Simulation summary

CaCo<sub>2</sub>Si<sub>2</sub>N (I4/mmm), B<sub>N</sub>, 1 in every 5 substituted / r2SCAN / near-Fermi-level density of states (DOS, window half-width ≈ 0.4 eV) 0.404 states/eV per atom
barium tetrachloroaluminate (BaAl<sub>2</sub>Cl<sub>8</sub>) (P2/c) / HSE06 / calculated lowest direct bandgap 7.00 eV / calculated electronic band gap E<sub>g</sub> with SOC included 6.93 eV